First-principles data

ordered Al0.6In0.2Ga0.2As in Pm, no. 6
functional: GGA-PBEsol
unit cell volume: 476.8 Å³
number of atoms in the cell: 20
volume per atom: 23.84 Å³

CaAl3Zn in I4mm, no. 107
functional: GGA-PBEsol
unit cell volume (Z = 2): 194.1 Å³
volume per atom: 19.41 Å³

Li2Mn3CuAs3 in Pmmn, no. 59
functional: r²SCAN
unit cell volume: 312.8 Å³
number of atoms in the cell: 18
volume per atom: 17.38 Å³

LiAuS2 in C2/c, no. 15
functional: SevenNet-0 (machine-learned potential)
unit cell volume: 314.0 Å³
number of formula units Z: 4

SnZrSiGeO7 in P1, no. 1
functional: r²SCAN
unit cell volume: 145.6 Å³
number of formula units Z: 1

La2MnGaO6 in C2/m, no. 12
functional: r²SCAN
unit cell volume (Z = 2): 240.6 Å³

CuInAl4O8 in F-43m, no. 216
functional: GGA-PBEsol
unit cell volume: 556.8 Å³
number of formula units Z: 4

FeB-type YNi in Pnma, no. 62
functional: LAK
unit cell volume: 169.4 Å³
number of atoms in the cell: 8
volume per atom: 21.17 Å³

Sr2Pd4ZnSi3 in P-4m2, no. 115
functional: HSE06
unit cell volume: 187.8 Å³
number of atoms in the cell: 10

GeSn2Zn3O6 in P4mm, no. 99
functional: rev-vdW-DF2
unit cell volume (Z = 1): 182.7 Å³

Ta3TiSi4 in Cmc21, no. 36
functional: r²SCAN
unit cell volume: 480.6 Å³
number of formula units Z: 4

lithium magnesium nitride (LiMgN) in P42/mmc, no. 131
functional: GGA-PBEsol
unit cell volume (Z = 2): 61.81 Å³
volume per atom: 10.30 Å³